DFT results

With r²SCAN+rVV10, we obtain for Ta₂N₃F in C2/m, monoclinic (partner: Cu(001)) an interfacial adhesion work W_adh with Cu(001) at the r²SCAN+rVV10 level of 0.39 J m⁻².